Calculated properties

[r2SCAN, for its lowest face] Th3P2Te (space group P63/mmc): surface formation energy per unit area = 1.02 J/m², electron work function = 4.45 eV